First-principles data

| Compound | Space group | Theory | Result |
|---|---|---|---|
| BiSbSTe2 | R3m | PBE+D3(BJ) | unit-cell volume (hexagonal axes, Z = 3) 439.0 Å³; volume per atom 29.27 Å³ |
| LuScO3 | Pnma | HSE06 | unit-cell volume (Z = 4) 238.7 Å³; volume per atom 11.94 Å³ |
| KEuPS4 | P21/m | r2SCAN+rVV10 | unit-cell volume 348.5 Å³; number of atoms in the cell 14 |
| HfZrTiGeO8 | Pmmm | PBE | unit-cell volume (Z = 1) 138.9 Å³; volume per atom 11.58 Å³ |
| delta-VN | - | PW91 | unit-cell volume (Z = 4) 70.23 Å³ |
| NiAs-type FeN | P63/mmc | r2SCAN | unit-cell volume 34.68 Å³; number of atoms in the cell 4; volume per atom 8.670 Å³ |
| YAgSi | P-62m | OFR2 | unit-cell volume 175.7 Å³; number of formula units Z 3; volume per atom 19.52 Å³ |
| InSbO2 | P63/mmc | r2SCAN | unit-cell volume (8 atoms) 128.0 Å³ |
| cubic BaSnO3 | Pm-3m | PET-OMAD-S (machine-learned potential) | unit-cell volume 70.23 Å³; number of atoms in the cell 5 |
| Al2SiO5 | C2/c | r2SCAN+rVV10 | unit-cell volume (Z = 4) 268.5 Å³ |
| MnRhCoAl | F-43m | OFR2 | unit-cell volume (Z = 4) 196.9 Å³ |
| W5AlN6 | P3m1 | MACE-MPA-0 (machine-learned potential) | unit-cell volume (Z = 1) 139.4 Å³ |